DFT results

PET-MAD-S 1.6 (machine-learned potential) predicts that CsAg5Bi2 (space group P3m1) has a unit-cell volume (Z = 1) of 229.9 Å³ and a volume per atom of 28.74 Å³. PET-OMat-S (machine-learned potential) gives monoclinic NiCdSeTe (space group Cm, #8) a unit-cell volume (8 atoms) of 211.4 Å³. DFT-r2SCAN predicts that LiTiS2 (space group P63/mmc) has a unit-cell volume of 127.8 Å³ and a number of atoms in the cell of 8. DFT-PBEsol predicts that rhombohedral Pb<sub>3</sub>Ge<sub>2</sub>Se<sub>5</sub> (space group R-3m, #166) has a unit-cell volume (hexagonal axes) of 765.2 Å³ and a number of formula units Z of 3. rVV10 predicts that monoclinic hafnium trisulphide (HfS<sub>3</sub>) (space group P2<sub>1</sub>/m, #11) has a unit-cell volume (8 atoms) of 168.1 Å³ and a volume per atom of 21.02 Å³. PET-OMAD-S (machine-learned potential) predicts that TlAlPAs (space group P3m1) has a unit-cell volume (Z = 1) of 99.29 Å³. DFT-PBEsol predicts that rhombohedral SnTiMg<sub>2</sub>O<sub>6</sub> (space group R3, #146) has a unit-cell volume (hexagonal axes, 30 atoms) of 323.3 Å³ and a volume per atom of 10.78 Å³. DFT-r2SCAN predicts that tetragonal Ga<sub>2</sub>In<sub>5</sub>As<sub>7</sub> (space group I-4m2, #119) has a unit-cell volume of 750.2 Å³ and a number of atoms in the cell of 28. CHGNet 0.3.0 (machine-learned potential) predicts that tetragonal Hf<sub>2</sub>ZrSr<sub>3</sub>O<sub>9</sub> (space group P4/mmm, #123) has a unit-cell volume of 216.3 Å³ and a number of atoms in the cell of 15. DFT-r2SCAN predicts that cubic Rh<sub>3</sub>La<sub>3</sub>As<sub>4</sub> (space group I-43d, #220) has a unit-cell volume of 868.8 Å³ and a number of formula units Z of 4. PET-MAD-S 1.6+D3(BJ) (machine-learned potential) predicts that orthorhombic ZrSPo (space group Pnma, #62) has a unit-cell volume of 336.5 Å³ and a number of atoms in the cell of 12. DFT-r2SCAN predicts that monoclinic Al<sub>3</sub>Pd (space group P2<sub>1</sub>/m, #11) has a unit-cell volume (Z = 2) of 124.8 Å³. DFT-r2SCAN gives ThTc2 (space group Fd-3m) a unit-cell volume (Z = 8) of 465.1 Å³. DFT-r2SCAN predicts that tetragonal ZnHgI<sub>4</sub> (space group I-4, #82) has a unit-cell volume (12 atoms) of 493.0 Å³ and a volume per atom of 41.08 Å³. r2SCAN+U+rVV10 predicts that triclinic FeCdK<sub>2</sub>Cl<sub>6</sub> (space group P-1, #2) has a unit-cell volume of 248.4 Å³ and a number of atoms in the cell of 10. PET-MAD-S 1.6+D3(BJ) (machine-learned potential) predicts that Y2Sc3In2N7 (space group Imm2) has a unit-cell volume (Z = 2) of 351.1 Å³ and a volume per atom of 12.54 Å³. DFT-r2SCAN predicts that rhombohedral Cr<sub>2</sub>Co<sub>3</sub>Li<sub>4</sub>O<sub>10</sub> (space group R-3m, #166) has a unit-cell volume (hexagonal axes, 57 atoms) of 490.2 Å³. r2SCAN+U predicts that monoclinic V<sub>2</sub>CrAlO<sub>8</sub> (space group C2/m, #12) has a unit-cell volume (24 atoms) of 267.6 Å³. DFT-r2SCAN gives monoclinic Sc<sub>2</sub>PSb (space group C2/m, #12) a unit-cell volume of 174.9 Å³ and a number of atoms in the cell of 8. r2SCAN+U predicts that orthorhombic PdNiF<sub>4</sub> (space group Pnc2, #30) has a unit-cell volume (Z = 2) of 147.7 Å³. r2SCAN+rVV10 predicts that rhombohedral Ca<sub>4</sub>Te<sub>3</sub> (space group R-3m, #166) has a unit-cell volume (hexagonal axes, Z = 3) of 724.7 Å³. r2SCAN+rVV10 predicts that trigonal Nb<sub>4</sub>C<sub>3</sub>Sb<sub>2</sub> (space group P-3m1, #164) has a unit-cell volume (9 atoms) of 142.8 Å³ and a volume per atom of 15.87 Å³. DFT-PBEsol predicts that Fe2Se3O12 (space group P21/c) (remark: not the ground state) has a unit-cell volume of 927.0 Å³, a number of atoms in the cell of 68 and a volume per atom of 13.63 Å³. DFT-PBE gives tetragonal CuRu<sub>4</sub>Ta<sub>2</sub>Ti<sub>3</sub> (space group P4mm, #99) a unit-cell volume of 151.2 Å³, a number of formula units Z of 1 and a volume per atom of 15.12 Å³. MACE-MPA-0 (machine-learned potential) predicts that ilmenite-type cadmium metastannate has a unit-cell volume (hexagonal axes) of 405.8 Å³ and a number of atoms in the cell of 30. PET-OMat-S (machine-learned potential) gives Mg3PCl3 (space group Pm) a unit-cell volume of 197.5 Å³, a number of formula units Z of 1 and a volume per atom of 28.21 Å³. r2SCAN+U predicts that Cu3ScO6 (space group Ia-3) has a unit-cell volume (80 atoms) of 974.4 Å³ and a volume per atom of 12.18 Å³. MACE-MPA-0 (machine-learned potential) gives Ag2HgGeO2Te2 (space group C2) a unit-cell volume (16 atoms) of 365.3 Å³. r2SCAN+rVV10 gives orthorhombic TiCsBr<sub>3</sub> (space group Cmcm, #63) a unit-cell volume (Z = 4) of 625.4 Å³. DFT-r2SCAN gives tetragonal MnCs<sub>2</sub>I<sub>5</sub>Br (space group I4mm, #107) a unit-cell volume of 743.9 Å³ and a number of formula units Z of 2. OFR2 gives rhombohedral Pt<sub>2</sub>Mo<sub>3</sub>Ta<sub>3</sub> (space group R32, #155) a unit-cell volume (hexagonal axes, 24 atoms) of 388.1 Å³ and a volume per atom of 16.17 Å³. DFT-PBEsol predicts that trigonal Cd<sub>2</sub>SrF<sub>6</sub> (space group P-31m, #162) has a unit-cell volume of 149.4 Å³, a number of formula units Z of 1 and a volume per atom of 16.60 Å³.